First-principles data

We ran r2SCAN on Ni₃InGa₂ [P6/mmm] and found that its energy relative to competing phases is -1 meV per atom and its D(EF) is 0.45 per eV per atom.
We ran r²SCAN+rVV10 on CdZn₂TeSe₂ [Cc] and found that its energy relative to competing phases is 43 meV per atom.
We ran HSE06 on Ba₁₂Sr₄Ca₇Mo₈O₄₅(BO₃) [P1] and found that its energy relative to competing phases is 30 meV per atom.
When TaCo₃ [P6₃/mmc] is calculated with r2SCAN, the energy relative to competing phases is 25 meV per atom and the D(EF) is 0.60 per eV per atom.